Compound & Symmetry & System & Functional & Result \\
\hline
ScCuHfS$_{4}$ & Imma, #74 & chlorine dopant on a sulfur site ($\mathrm{Cl_{S}}$) (next to 1 Cu, 1 Hf and 2 Sc), 1 in 16 & PET-OMat-S (machine-learned potential) & substitutional energy -0.4 eV \\
GdFeB$_{4}$ & Pbam, #55 & - & r²SCAN & average partial charge on gadolinium by Bader partitioning 1.64 e; average partial charge on iron by Bader partitioning 0.49 e; average partial charge on boron by Bader partitioning -0.53 e \\
Tm2Mn2O7 & Fd-3m & - & r2SCAN+U & compression modulus 217 GPa \\
Cs$_{2}$LiSb & Cmcm, #63 & - & LDA & calculated widest DOS gap near the Fermi level E$_{F}$ 0.734 eV; calculated gap between the highest occupied and lowest unoccupied levels 0.734 eV \\
Mo$_{2}$Ru$_{5}$GaB$_{2}$ & P4/mbm, #127 & - & r²SCAN & occupation n_4d per Mo atom 4.9; occupied Mo 4d band center relative to the Fermi level -2.98 eV; occupation n_4d per Ru atom 7.2; occupied Ru 4d band center relative to the Fermi level -3.23 eV; occupation n_4s per Ga atom 1.0; occupied Ga 4s band center relative to the Fermi level -7.75 eV \\
AuNCO & Cmcm, #63 & - & HSE06+D3(BJ) & lowest q = 0 optical phonon frequency ν$_{opt}$ (minus sign if imaginary) 34.66 cm-1 \\
AlTe & P63/mmc & - & r2SCAN+rVV10 & energy above the hull (EAH) 2 meV per atom; cohesive energy per atom 3.56 eV atom⁻¹; crystallographic density D$_{x}$ 4.09 g/cm3; SOC-corrected formation energy -0.431 eV atom⁻¹ \\
TaPt2SSe5 & P3m1 & -1.6% biaxial strain in the (0001) plane & TM & average DOS within approximately ±0.2 eV of the Fermi level 0.242 states/eV per atom \\
Y$_{2}$RhAuIn$_{4}$ & Amm2, #38 & - & r²SCAN & plasma energy 3.59 eV; RMS Fermi velocity 5.47 ×10⁵ m/s; electrical resistivity times electron MFP 22.3 ×10⁻¹⁶ Ω m²; minimum unscreened plasma frequency 2.66 eV; highest plasma frequency ω$_{p}$ in any direction 4.41 eV; ρ × λ (best axis) 15.0 ×10⁻¹⁶ Ω m² \\
cubic Fe(111)/AlB2-type YSi$_{2}$(11$\bar{2}$0) & - & - & r2SCAN+rVV10 & W$_{sep}$ 3.70 J/m²; shortest interfacial contact distance 2.31 angstrom; contact potential across the interface 0.08 eV \\
BaCu2O2 & I41/amd & substitutional boron impurity at the copper site, 1 in 12 & LDA & calculated widest DOS gap near the Fermi level E$_{F}$ 0.883 eV; calculated gap between the highest occupied and lowest unoccupied levels 0.883 eV \\
Pt2Zn3 & C2/m & - & r²SCAN & partial DOS of Pt 5d states at E$_{F}$ per eV and Pt atom 0.23; partial DOS of Zn 3d states at E$_{F}$ per eV and Zn atom 0.009 \\
ordered Sr$_{0.5}$Ca$_{0.5}$SO$_{4}$ & R$\bar{3}$, #148 & - & r²SCAN & average electron effective mass 0.49 m_e \\
Y2NiZn & P21/m & -0.8% uniaxial strain along [001] & PBEsol & atomic volume 21 Å³ per atom \\
Ru$_{2}$TiGa & P4/mmm, #123 & - & r²SCAN & C$_{abs}$/V of a small sphere in water (400–700 nm) 7.1 μm²/μm³; C$_{abs}$/V of a small sphere in water (700–1350 nm) 5.9 μm²/μm³ \\
C$_{10}$H$_{6}$AgNO$_{2}$ & C2/c, #15 & - & r2SCAN+rVV10 & compression modulus 22 GPa \\
NiCu$_{2}$Sn$_{2}$ & P$\bar{6}$m2, #187 & - & HSE06 & average DOS within approximately ±0.2 eV of the Fermi level 0.194 states/eV per atom; modulus of rigidity (Hill average) 52.53 GPa; VRH Young's modulus 135.8 GPa; elastic stiffness coefficient c$_{11}$ 179.7 GPa; elastic stiffness coefficient c$_{12}$ 86.12 GPa; elastic stiffness coefficient c$_{13}$ 56.87 GPa \\
IrSiS(110) surface & P2$_{1}$/c, #14 & - & r²SCAN & E$_{surf}$ 1.4 J/m² \\
Nb$_{6}$RhAl & Pm$\bar{3}$, #200 & - & r²SCAN & ε$_{2}$ at 3 eV excluding the intraband (Drude) term 17; ε$_{2}$ at 5 eV excluding the intraband (Drude) term 11 \\
Gd$_{4}$GeI$_{6}$ & C2/c, #15 & - & r2SCAN+rVV10 & NN Gd–Ge separation 2.80 angstrom; NN Gd–I separation 3.01 angstrom \\
CrPd6Al & Cmmm & - & r²SCAN & magnitude of the Al quadrupole coupling constant 6.18 MHz; highest nuclear quadrupole resonance frequency of aluminum 1.85 MHz \\
TiH2Br3 & P63/mmc & - & r2SCAN+U+rVV10 & net spin moment 0.0 μB per atom \\
Ti$_{2}$NbTe & P4/mmm, #123 & - & r²SCAN & unscreened Drude plasma energy 3.69 eV; minimum Drude plasma frequency over polarization directions 2.96 eV; ħω of the lowest plasmon 19.42 eV; absorptance averaged over the solar spectrum in the opaque limit 43 %; luminous transmittance of a 10 nm thick film 22 %; hyperbolic window width 0.00 eV \\
ordered PbTe$_{0.75}$S$_{0.25}$ & R$\bar{3}$m, #166 & temperature: 600, bands: hse06, carriers: holes, doping: 19 & r2SCAN's bands fitted to HSE06's (with spin-orbit coupling) & energy gap E$_{g}$ of the band structure used, at the HSE06+SOC level 0.18 eV \\